DFT results

| Formula | Symmetry | System | Theory | ε∞ (scissor-corrected to the HSE06 gap) | Static dielectric constant with the band gap corrected to the HSE06 value |
|---|---|---|---|---|---|
| wurtzite SiC | - | carriers: both | PBEsol, with the gap widened to HSE06's | 6.4 | 9.9 |
| CdI2-type GeI₂ | - | carriers: electrons | PBEsol, with the gap widened to HSE06's | 7.5 | 28.3 |
| AgZn₂GaSe₄ | I4̄2m, #121 | - | PBEsol, with the gap widened to HSE06's | 6.8 | 10.0 |